Crystal & Space group & Case & Method & Remark & Specific surface energy [J/m²] \\
\hline
Hf5N4(100) slab & I4/m & slab thickness = 10.6 Å & HSE06 & doubtful: it includes the strain energy of another functional's geometry & 2.2 \\